Computed values

Q: What does PBEsol give for CrMnSb<sub>2</sub>O<sub>8</sub> (Cmmm, #65)?
A: The cell volume is 262.6 Å³ and the number of formula units Z is 2.

Task: estimate the r²SCAN+D4 result for Si<sub>2</sub>Se (Cmcm, #63).
Answer: cell volume (Z = 4) 275.4 Å³